Simulation summary

In3Sb (P63/mmc); r2SCAN+rVV10; hyperbolic bandwidth 0.00 eV; ⟨ε_2^inter⟩ (800–2500 nm) 109
Cu3Zn (P63/mmc); DFT-r2SCAN; hyperbolic bandwidth 0.00 eV; ⟨ε_2^inter⟩ (800–2500 nm) 15
Zn3Ga3Al2 (P-1); DFT-r2SCAN; hyperbolic bandwidth 0.00 eV; ⟨ε_2^inter⟩ (800–2500 nm) 80
ordered CsAlGe0.5Si0.5 (P4mm); DFT-r2SCAN; hyperbolic bandwidth 0.28 eV; ⟨ε_2^inter⟩ (800–2500 nm) 3.6
Ni9InAl2 (P4/mmm); DFT-r2SCAN; hyperbolic bandwidth 0.00 eV; ⟨ε_2^inter⟩ (800–2500 nm) 50
In12Bi3Sb (P4/mmm); r2SCAN+rVV10; hyperbolic bandwidth 0.00 eV; ⟨ε_2^inter⟩ (800–2500 nm) 73
Y3Rh5Ga2 (P4/mbm); DFT-r2SCAN; hyperbolic bandwidth 0.00 eV; ⟨ε_2^inter⟩ (800–2500 nm) 33
Y2CuZn (P4/mmm); DFT-r2SCAN; hyperbolic bandwidth 0.00 eV; ⟨ε_2^inter⟩ (800–2500 nm) 26
V12WGe3 (Pmmm); DFT-r2SCAN; hyperbolic bandwidth 0.00 eV; ⟨ε_2^inter⟩ (800–2500 nm) 63
Ca2Pt4GaSn3 (P-4m2); DFT-r2SCAN; hyperbolic bandwidth 0.00 eV; ⟨ε_2^inter⟩ (800–2500 nm) 41
LaPd6P4 (P-6m2); DFT-r2SCAN; hyperbolic bandwidth 0.00 eV; ⟨ε_2^inter⟩ (800–2500 nm) 39
Mg2Cu5Zn (P4/mmm); DFT-r2SCAN; hyperbolic bandwidth 0.00 eV; ⟨ε_2^inter⟩ (800–2500 nm) 11
LaYIn (I4mm); DFT-r2SCAN; hyperbolic bandwidth 0.00 eV; ⟨ε_2^inter⟩ (800–2500 nm) 34
Zr2BBr2 (R-3m); r2SCAN+rVV10; hyperbolic bandwidth 0.81 eV; ⟨ε_2^inter⟩ (800–2500 nm) 1.6
Pd4BiSe (Imma); DFT-r2SCAN; hyperbolic bandwidth 0.00 eV; ⟨ε_2^inter⟩ (800–2500 nm) 40
CuAg2Zn6 (Cmmm); DFT-r2SCAN; hyperbolic bandwidth 0.00 eV; ⟨ε_2^inter⟩ (800–2500 nm) 40